Calculated properties

crystal  space group  functional  D(E$_{F}$) [per eV per atom]
tetragonal LiEu$_{2}$H$_{4}$  I4/mmm  DFT-r2SCAN  0.50
Hf3TaMn8  P1  DFT-r2SCAN  0.70